Calculated properties

Within r2SCAN+rVV10, P3N3F6 (space group Pnma, #62) is found to have a hole self-trapping energy of 0.75 eV and a STH level depth of 1.81 eV.